Th2N2Te (I4/mmm, tetragonal); r2SCAN, on the structure from r2SCAN; electronic permittivity in r2SCAN: 8.49
LiCaBr3Cl2 (Pnma); r2SCAN, on the structure from HSEsol; electronic permittivity in r2SCAN: 4.17